Crystal  Space group  System  Method  Remark  Result
Ba3Si2As4  #15  P(As) defect, 8f lattice site located at 0.25, 0.2, 0.29  r2SCAN+rVV10 with HSE06 band edges  -  (+/0) CTL above the VBM 0.01 eV; (+/0) CTL below the CBM 1.31 eV
CsBa(CO3)F  #187  -  r²SCAN  -  stiffness matrix element C11 71.6 GPa; stiffness matrix element C12 34.2 GPa; stiffness matrix element C13 20.4 GPa; stiffness matrix element C33 77.2 GPa; stiffness matrix element C44 11.3 GPa
Y4Ti3SnO14  R-3m  gap: own  MPB, on r2SCAN  -  min. wavelength for anomalous dispersion (negative β2) in a waveguide 758 nm
BiVO2(SeO3)2  P21/c  -  HSE06  it relaxed far from the starting structure  theoretical minimum direct band gap 4.03 eV